First-principles data

compound, space group, theory, result
V2CrRh9, P4/mmm, DFT (r2SCAN), elastic shear modulus 160 GPa; modulus of elasticity 398 GPa; Poisson's ratio ν 0.24; crystal density 11.1 g cm⁻³; modulus of hydrostatic compression 260 GPa; universal elastic anisotropy (A_U) 0.38
C8H23AgN2O5, P-1, r²SCAN+rVV10, rate of change of the band gap with pressure -290 meV/GPa; computed band gap volume deformation potential 4.23 eV; computed direct-gap volume deformation potential a_V 3.97 eV; modulus of hydrostatic compression 14.6 GPa